Computed values

crystal  symmetry  method  result
AuBiCs₂  Cmcm, #63  r2SCAN  volume of the conventional unit cell 714.5 Å³; number of formula units Z 4
CuAu-I AlAs₂Ga  -  SevenNet-0 (machine-learned potential)  volume of the unit cell 94.58 Å³; number of formula units Z 1
As₃LaP₃Y₅  Cm, #8  PBEsol  unit cell volume 567.6 Å³; number of atoms in the cell 24; volume per atom 23.65 Å³
Cl₆TlW  I-4m2, #119  r2SCAN  cell volume 480.3 Å³; number of atoms in the cell 16; volume per atom 30.02 Å³
Al₄MgY  F-43m, #216  LDA  unit cell volume (24 atoms) 450.7 Å³
AuMn₄Ru  P4/mmm, #123  r2SCAN  unit cell volume (Z = 1) 88.14 Å³
Ba₂Hg₂InSn  P-6m2, #187  r2SCAN  unit-cell volume 204.2 Å³; number of formula units Z 1
WC-type niobium(III) nitride  -  HSE06  unit-cell volume 21.32 Å³; number of atoms in the cell 2
UWC2  Pnma  MACE-MPA-0 (machine-learned potential)  cell volume V (Z = 4) 202.9 Å³; volume per atom 12.68 Å³
zeta-niobia  -  SevenNet-0 (machine-learned potential)  unit-cell volume 356.4 Å³; number of formula units Z 4
S₃SeSn₂  Ima2, #46  PET-OMAD-S (machine-learned potential)  volume of the unit cell 568.2 Å³; number of formula units Z 4
YBiTe3  R3m  r2SCAN+D4  volume of the conventional unit cell (hexagonal axes) 523.0 Å³; number of formula units Z 3
Au₂HfO₄Pb  P-3m1, #164  MACE-MPA-0 (machine-learned potential)  volume of the unit cell (8 atoms) 128.7 Å³; volume per atom 16.08 Å³
Al₂CdIn₂O₈Zn  Cm, #8  optPBE-vdW  unit cell volume 341.2 Å³; number of atoms in the cell 28
ε-dititanium nitride  P4₂/mnm, #136  PBE  volume of the unit cell 74.41 Å³; number of atoms in the cell 6
S₂Sb  C2/m, #12  r2SCAN+rVV10  cell volume V (24 atoms) 574.6 Å³; volume per atom 23.94 Å³
Ni5Cu6Ga  P63  r2SCAN  conventional cell volume (24 atoms) 267.1 Å³
CN₂V₆  P312, #149  PET-MAD-S 1.6 (machine-learned potential)  unit cell volume (9 atoms) 94.13 Å³
lithium metagermanate  Cmc2₁, #36  vdW-DF2  cell volume V 270.5 Å³; number of formula units Z 4
BMgNi₃  Pm-3m, #221  r2SCAN  volume of the conventional unit cell (Z = 1) 55.99 Å³
CuGe₇O₄₈V₁₆  P-1, #2  r2SCAN+U  volume of the conventional unit cell 748.1 Å³; number of formula units Z 1; volume per atom 10.39 Å³
BiGaIn₂P₂  P3m1, #156  r2SCAN  volume of the unit cell 165.7 Å³; number of atoms in the cell 6
Cr₅O₈  R-3m, #166  r2SCAN  conventional cell volume (hexagonal axes, 39 atoms) 403.3 Å³; volume per atom 10.34 Å³
B2 TiZn  Pm-3m  PW91  unit cell volume 30.58 Å³; number of formula units Z 1
Cu2MgO4  I41/a  r2SCAN  unit cell volume (28 atoms) 268.2 Å³
In₃NbV₂  C2/m, #12  rev-vdW-DF2  cell volume V (12 atoms) 215.2 Å³
rhombohedral elemental antimony  -  PBE+D3  unit cell volume (hexagonal axes) 185.0 Å³; number of atoms in the cell 6; volume per atom 30.83 Å³
NbO₄Ti  I-4m2, #119  MACE-MPA-0 (machine-learned potential)  conventional cell volume (12 atoms) 150.1 Å³; volume per atom 12.51 Å³
BiMnVO5  P-1  r2SCAN+U+rVV10  unit cell volume (16 atoms) 220.2 Å³; volume per atom 13.76 Å³
tantalum(II) oxide  R-3m, #166  HSE06  volume of the unit cell (hexagonal axes) 65.30 Å³; number of formula units Z 3
BrCl₃CsLi₂Rb  Cm, #8  r2SCAN  unit-cell volume 474.0 Å³; number of formula units Z 2
Al₂MgSe₄  Fd-3m, #227  r2SCAN+rVV10  unit cell volume (Z = 8) 1234 Å³